{"formula": "Ag3BaSb2", "sg": "C2/m", "xc": "r2SCAN", "D_calc [g/cm³]": 7.46, "E_coh per atom [eV/atom]": 3.02, "electronic density of states at the Fermi level N(E_F) [per eV per atom]": 0.499}
{"formula": "SrRh2P2", "sg": "I4/mmm", "xc": "PBE", "D_calc [g/cm³]": 6.33, "formation energy ΔE_cp relative to the most competing phases [meV/atom]": 44, "E_coh per atom [eV/atom]": 4.96, "electronic density of states at the Fermi level N(E_F) [per eV per atom]": 0.63}
{"formula": "BiPbO2Br", "sg": "P3m1", "xc": "r2SCAN", "D_calc [g/cm³]": 8.16}
{"formula": "Co10YCa", "sg": "P6/mmm", "xc": "r2SCAN", "D_calc [g/cm³]": 7.13, "formation energy ΔE_cp relative to the most competing phases [meV/atom]": 57, "E_coh per atom [eV/atom]": 4.45, "electronic density of states at the Fermi level N(E_F) [per eV per atom]": 0.89}
{"formula": "NiLaAsH", "sg": "P4/nmm", "xc": "r2SCAN", "D_calc [g/cm³]": 7.01, "formation energy ΔE_cp relative to the most competing phases [meV/atom]": 68, "E_coh per atom [eV/atom]": 4.39, "electronic density of states at the Fermi level N(E_F) [per eV per atom]": 0.65}
{"formula": "Tl2SiP2", "sg": "Ibam", "xc": "r2SCAN+rVV10", "D_calc [g/cm³]": 6.64, "formation energy ΔE_cp relative to the most competing phases [meV/atom]": 87, "E_coh per atom [eV/atom]": 3.34, "electronic density of states at the Fermi level N(E_F) [per eV per atom]": 0.17}
{"formula": "Ru2MgP2", "sg": "I4/mmm", "xc": "r2SCAN", "D_calc [g/cm³]": 6.48, "E_coh per atom [eV/atom]": 4.94, "electronic density of states at the Fermi level N(E_F) [per eV per atom]": 0.385}
{"formula": "LiScBr3", "sg": "P-6c2", "xc": "HSEsol", "D_calc [g/cm³]": 3.98}
{"formula": "Sb3O4Cl", "sg": "P2/c", "xc": "r2SCAN+rVV10", "D_calc [g/cm³]": 5.42, "formation energy ΔE_cp relative to the most competing phases [meV/atom]": -5, "E_coh per atom [eV/atom]": 4.06}
{"formula": "La4SrAs2Te", "sg": "I4/mcm", "xc": "PBE", "D_calc [g/cm³]": 6.29, "E_coh per atom [eV/atom]": 4.44, "electronic density of states at the Fermi level N(E_F) [per eV per atom]": 1.07}
{"formula": "TiCu2Rb2S4", "sg": "P4_2/mcm", "xc": "r2SCAN", "D_calc [g/cm³]": 3.79, "formation energy ΔE_cp relative to the most competing phases [meV/atom]": -79, "E_coh per atom [eV/atom]": 4.11}
{"formula": "PdNiRa2H6", "sg": "I4/mmm", "xc": "r2SCAN", "D_calc [g/cm³]": 7.40, "formation energy ΔE_cp relative to the most competing phases [meV/atom]": 17, "E_coh per atom [eV/atom]": 3.01}
{"formula": "Zr3As2", "sg": "Pnma", "xc": "r2SCAN", "D_calc [g/cm³]": 6.96, "formation energy ΔE_cp relative to the most competing phases [meV/atom]": -20, "E_coh per atom [eV/atom]": 5.76, "electronic density of states at the Fermi level N(E_F) [per eV per atom]": 0.52}
{"formula": "Sn5InCs3", "sg": "I4mm", "xc": "r2SCAN", "D_calc [g/cm³]": 4.15, "E_coh per atom [eV/atom]": 2.56}
{"formula": "hexagonal InHoO3", "xc": "r2SCAN", "D_calc [g/cm³]": 7.88, "formation energy ΔE_cp relative to the most competing phases [meV/atom]": 8}
{"formula": "AuCsI2", "sg": "Pa-3", "case": "spin-unpolarized", "xc": "PBE", "D_calc [g/cm³]": 4.29, "E_coh per atom [eV/atom]": 2.46}
{"formula": "NaBO2", "sg": "R-3c", "xc": "r2SCAN", "D_calc [g/cm³]": 2.54, "formation energy ΔE_cp relative to the most competing phases [meV/atom]": -27, "E_coh per atom [eV/atom]": 5.67, "measured": "density = 2.464 g/cm³ (hexagonal)"}
{"formula": "CuY2As2", "sg": "P6_3/mmc", "xc": "r2SCAN", "D_calc [g/cm³]": 6.19, "formation energy ΔE_cp relative to the most competing phases [meV/atom]": 106, "E_coh per atom [eV/atom]": 4.92, "electronic density of states at the Fermi level N(E_F) [per eV per atom]": 0.32}
{"formula": "TaNCl", "sg": "Pmmn", "xc": "r2SCAN+rVV10", "D_calc [g/cm³]": 7.37, "formation energy ΔE_cp relative to the most competing phases [meV/atom]": 70, "E_coh per atom [eV/atom]": 6.24, "electronic density of states at the Fermi level N(E_F) [per eV per atom]": 0.31}
{"formula": "CdCuCsSe2", "sg": "I-4m2", "xc": "r2SCAN", "D_calc [g/cm³]": 5.66, "formation energy ΔE_cp relative to the most competing phases [meV/atom]": 46, "E_coh per atom [eV/atom]": 2.95}
{"formula": "Au7Cu2PtCoO2", "sg": "P3m1", "xc": "r2SCAN+rVV10", "D_calc [g/cm³]": 15.97, "formation energy ΔE_cp relative to the most competing phases [meV/atom]": 70, "E_coh per atom [eV/atom]": 4.29, "electronic density of states at the Fermi level N(E_F) [per eV per atom]": 0.35}
{"formula": "ferroelectric KH2AsO4", "xc": "r2SCAN+rVV10", "D_calc [g/cm³]": 2.95, "formation energy ΔE_cp relative to the most competing phases [meV/atom]": -27, "E_coh per atom [eV/atom]": 4.01, "measured": "KH2AsO4 (I-42d): density = 2.85 g/cm³"}
{"formula": "NiBiO3", "sg": "R3", "xc": "r2SCAN+U", "D_calc [g/cm³]": 8.52, "formation energy ΔE_cp relative to the most competing phases [meV/atom]": 37}
{"formula": "Ti2MoB6", "sg": "R-3m", "xc": "r2SCAN", "D_calc [g/cm³]": 5.55, "formation energy ΔE_cp relative to the most competing phases [meV/atom]": 21, "E_coh per atom [eV/atom]": 6.67, "electronic density of states at the Fermi level N(E_F) [per eV per atom]": 0.27}
{"formula": "K3NbO8", "sg": "I-42m", "xc": "r2SCAN+rVV10", "D_calc [g/cm³]": 3.21, "formation energy ΔE_cp relative to the most competing phases [meV/atom]": 98, "E_coh per atom [eV/atom]": 4.28}
{"formula": "Y2HgS4", "sg": "Fd-3m", "xc": "r2SCAN+rVV10", "D_calc [g/cm³]": 4.76, "formation energy ΔE_cp relative to the most competing phases [meV/atom]": 28, "E_coh per atom [eV/atom]": 4.88}
{"formula": "ThPtGe", "sg": "P63/mmc", "xc": "r2SCAN", "D_calc [g/cm³]": 12.67, "E_coh per atom [eV/atom]": 6.36, "electronic density of states at the Fermi level N(E_F) [per eV per atom]": 0.287}
{"formula": "ordered Ga0.5Al0.5As", "sg": "P3m1", "xc": "PBEsol", "D_calc [g/cm³]": 4.485, "average nearest-neighbor distance [Å]": 2.454, "a-axis lattice constant [Å]": 4.000, "unit-cell edge length c [Å]": 19.76, "As-site bond length averaged over the 4 nearest neighbours [Å]": 2.456}
{"formula": "Co3AsO8", "sg": "C2/m", "xc": "r2SCAN+U", "D_calc [g/cm³]": 5.10, "formation energy ΔE_cp relative to the most competing phases [meV/atom]": 138}
{"formula": "LiF", "sg": "R-3m", "xc": "r2SCAN", "D_calc [g/cm³]": 2.70, "formation energy ΔE_cp relative to the most competing phases [meV/atom]": 31, "E_coh per atom [eV/atom]": 4.37, "measured": "LiF (NaCl structure, Fm-3m): cohesive energy = 4.39 eV per atom; LiF (halite type, Fm-3m): density = 2.638 g/cm³ (X-ray density)"}
{"formula": "Ni2CuTeO6", "sg": "P1", "xc": "r2SCAN", "D_calc [g/cm³]": 6.42, "E_coh per atom [eV/atom]": 4.30}
{"formula": "zinc-blende BAs", "case": "uniaxial [110] strain of -0.75%", "xc": "PBEsol", "D_calc [g/cm³]": 5.250, "average nearest-neighbor distance [Å]": 2.062, "min. B–1NN distance [Å]": 2.062, "distance from boron to the furthest atom in its first coordination sphere [Å]": 2.068, "⟨ε_⊥⟩ [%]": 0.105, "measured": "unstrained BAs (zincblende, F-43m): density = 5.22 g/cm³ (300 K)"}